Computed values

Crystal & Symmetry & Functional & Result \\
\hline
Ti7AgAl24 & P4/mmm & DFT (r2SCAN) & unit cell volume (Z = 1) 503.7 Å³ \\
Zr3Pt2NiAl3 & P-62m, no. 189 & MACE-MPA-0 (machine-learned potential) & unit-cell volume (9 atoms) 155.8 Å³; volume per atom 17.31 Å³ \\
NbWO4 & Cmmm & PET-OMAD-S (machine-learned potential) & unit cell volume 135.8 Å³; number of formula units Z 2 \\
BaTa7O9 & P4/mmm & hybrid DFT (HSE06) & volume of the unit cell 216.8 Å³; number of atoms in the cell 17 \\
GeNb2O5 & P-1, no. 2 & DFT (r2SCAN) & unit-cell volume (Z = 10) 1210 Å³; volume per atom 15.13 Å³ \\
AlNb2Mo3 & P2/m, no. 10 & DFT-PBEsol & cell volume (Z = 1) 95.33 Å³; volume per atom 15.89 Å³ \\
Ni2Si & Pnma & DFT-PBEsol & volume of the unit cell 127.5 Å³; number of formula units Z 4 \\
MgZnMo2P4 & P-3m1 & AM05 & volume of the unit cell 124.8 Å³; number of atoms in the cell 8; volume per atom 15.60 Å³ \\
TaRh & Pmma & DFT (r2SCAN) & volume of the conventional unit cell 187.6 Å³; number of atoms in the cell 12 \\
PbMgSeTe & P3m1, no. 156 & revTPSS & unit cell volume (4 atoms) 140.1 Å³ \\
Ba6Ge25 clathrate & - & hybrid DFT (HSE06) & unit-cell volume 3141 Å³; number of atoms in the cell 124 \\
SnSi15 & Amm2, no. 38 & DFT-PBEsol & unit cell volume 667.3 Å³; number of atoms in the cell 32 \\